Computed values

Task: estimate the r²SCAN+rVV10 result for Eu2(C4O4)2(C2O4)·4H2O [P21/c].
Answer: distance to the convex hull 170 meV atom⁻¹, energy of cohesion 5.28 eV/atom and density ρ 2.85 g/cm³

Task: estimate the r²SCAN+rVV10 result for SiAsS3 [C2/m].
Answer: distance to the convex hull 97 meV atom⁻¹, energy of cohesion 3.84 eV/atom and density ρ 2.97 g/cm³